Computed values

Task: estimate the PET-OMat-S (machine-learned potential) result for Be2KBO3F2 in R32, No. 155.
Answer: cell volume (hexagonal axes, Z = 3) 336.6 Å³

Task: estimate the hybrid DFT (HSE06) result for anatase (titanium dioxide).
Answer: cell volume V 135.6 Å³ and number of formula units Z 4